Crystal; Space group; Method; Calculated E_gap [eV]
ordered Hg0.75Zn0.25Te; I-42m, tetragonal; r²SCAN; 0.00
ordered La4Sn0.5Ge2.5; I-4, tetragonal; HSE06; 0.00